Calculated properties

Formula & Space group & System & Theory & Result \\
\hline
TaWSi4 & C2/m, #12 & - & r2SCAN & energy above hull 38 meV/atom; cohesive energy 6.11 eV/atom; states at Fermi level 0.23 per eV per atom; unenhanced Sommerfeld coefficient 3.18 mJ/(mol K²); density 9.47 g/cm³; formation energy with spin-orbit coupling -0.336 eV/atom \\
AgCu3V4O12 & Im-3 & - & r2SCAN & energy above hull 63 meV/atom; cohesive energy 5.22 eV/atom; states at Fermi level 0.25 per eV per atom; unenhanced Sommerfeld coefficient 12.0 mJ/(mol K²); density 6.05 g/cm³ \\
PdCo6 & C2/m & - & PBEsol+DMFT & electronic heat capacity coefficient γ 138.74 mJ/(mol K²) \\
TiNi12Al3 & P4/mmm, #123 & - & r2SCAN & energy above hull 0.0 meV/atom; cohesive energy 4.90 eV/atom; states at Fermi level 0.58 per eV per atom; unenhanced Sommerfeld coefficient 22.1 mJ/(mol K²); density 7.82 g/cm³ \\
Y4IrAl3 & Pmm2, #25 & - & r2SCAN & energy above hull 68 meV/atom; cohesive energy 4.88 eV/atom; states at Fermi level 0.73 per eV per atom; unenhanced Sommerfeld coefficient 13.68 mJ/(mol K²); density 5.44 g/cm³; formation energy with spin-orbit coupling -0.582 eV/atom \\
Pt12CuNi2 & I4/m, #87 & - & PBEsol+DMFT & electronic heat capacity coefficient γ 72.18 mJ/(mol K²) \\
CoAg2Ni6Cu6 & Fmm2, #42 & at p = 6 GPa & PBEsol+DMFT & electronic heat capacity coefficient γ 157.9 mJ/(mol K²) \\
Hf2Mn3Co & R-3m, #166 & - & r2SCAN & energy above hull 36 meV/atom; cohesive energy 4.74 eV/atom; states at Fermi level 0.40 per eV per atom; unenhanced Sommerfeld coefficient 5.64 mJ/(mol K²); density 10.47 g/cm³; formation energy with spin-orbit coupling -0.219 eV/atom \\